Computed values

We ran WC on KNaCdTe2 [I-4m2] (fixed KNaHgTe2 cell) and found that its theoretical band gap is 0.93 eV. When Pt5In [Cmmm] is calculated with r2SCAN, the R at λ = 450 nm is 63 %, the R at λ = 550 nm is 67 %, the R at λ = 633 nm is 67 % and the R at λ = 650 nm is 67 %. We ran HSE06 on Sn2AsPS6 [R3] and found that its theoretical band gap is 1.88 eV. When K4PdO4 [I4/m] is calculated with r2SCAN, the ε2^inter(3 eV) is 0.02 and the ε2^inter(5 eV) is 0.64. We ran r2SCAN+rVV10 on C3H6BiI2NS2 [C2/c] and found that its average electron effective mass is 2.20 mₑ. We ran r2SCAN+rVV10 on Cs3K3CdCl8 [R-3m] and found that its hole effective mass in the ab plane is 28 mₑ and its effective mass of holes in the c direction is 32 mₑ. When Rb2CuCl4 [Cmce] is calculated with HSE06, the maximum magnitude of the atomic-sphere moment μ(Cu) is 0.66 Bohr magnetons. We ran r2SCAN on CaPdAgGe2 [I-4m2] and found that its electronic DOS at the Fermi energy is 0.42 per eV per atom. We ran r2SCAN on La2Pd4In5 [Fmmm] and found that its R at λ = 450 nm is 44 %, its R at λ = 550 nm is 48 %, its R at λ = 633 nm is 56 % and its R at λ = 650 nm is 57 %. When RbIrTe2 [P6_3/mmc] is calculated with r2SCAN, the lowest optical phonon frequency at Γ (imaginary shown as negative) is 24.47 cm-1, the one-third of the trace of the high-frequency dielectric tensor is 10.66 and the polarization-averaged long-wavelength refractive index is 3.265. When anti-ThCr2Si2-type Gd2BiO2 is calculated with r2SCAN, the magnetization M is 2.80 Bohr magnetons per atom. We ran HSE06 on Ca4V2O9 [P-3c1] and found that its theoretical band gap is 3.65 eV.